Calculated properties

Q: What does PET-MAD-S 1.6 (machine-learned potential) give for CsTaF6 (Fm-3m)?
A: The cell volume V is 937.9 Å³ and the number of atoms in the cell is 32.